DFT results

TPSS predicts that HfGe2SiO8 (Pmmn, No. 59) (remark: doubtful: it includes the strain energy of another functional's geometry) has an energy of formation of -2.32 eV per atom.